| Compound | Space group | Functional | Remark | Result |
|---|---|---|---|---|
| orthorhombic Nb1 Pt1 Ta1 | Fmmm | hybrid DFT (HSE06) | - | cell volume V 420.3 Å³; number of atoms in the cell 24 |
| SmIrSi | I41md | DFT (r2SCAN) | - | cell volume V (Z = 4) 245.6 Å³ |
| monoclinic Al3 Lu1 Se6 | C2/m | r²SCAN+rVV10 | - | cell volume V (Z = 4) 1016 Å³ |
| rhombohedral Al8 Y1 Zr3 | R3m | MACE-MPA-0 (machine-learned potential) | - | cell volume V (hexagonal axes) 657.2 Å³; number of atoms in the cell 36 |
| monoclinic Fe2 Mn1 | C2/m | MEAM (force field) | doubtful | cell volume V 71.88 Å³; number of atoms in the cell 6; volume per atom 11.98 Å³ |
| LiBiCuSbS4 | Pmn21 | r²SCAN+D4 | - | cell volume V (16 atoms) 349.3 Å³ |
| orthorhombic Pt1 W1 | Pmma | EAM (force field) | - | cell volume V (Z = 2) 67.01 Å³ |
| klockmannite CuSe | P63/mmc | DFT (PBEsol) | - | cell volume V (12 atoms) 234.6 Å³ |
| Rh2IrZnAl2 | P-3m1 | DFT (r2SCAN) | - | cell volume V 79.62 Å³; number of atoms in the cell 6 |
| hexagonal C4 Mo2 Ta1 W1 | P-6m2 | DFT (PBE) | - | cell volume V 98.90 Å³; number of atoms in the cell 8 |
| orthorhombic Ag2 Al6 Ni1 Ru1 | Amm2 | DFT (PBEsol) | - | cell volume V (20 atoms) 289.8 Å³ |
| orthorhombic Mo6 Nb1 Ta5 | Immm | DFT (r2SCAN) | - | cell volume V (24 atoms) 399.3 Å³ |
| titanium mononitride | - | BLYP | - | cell volume V (8 atoms) 79.38 Å³ |
| cubic niobium phosphide | F-43m | DFT (PBE) | - | cell volume V 173.6 Å³; number of atoms in the cell 8 |
| alpha-tin | Fd-3m | DFT (LDA) | - | cell volume V 263.7 Å³; number of atoms in the cell 8 |
| Ba2UO5 | C2/c | hybrid DFT (HSE06) | - | cell volume V (32 atoms) 579.5 Å³ |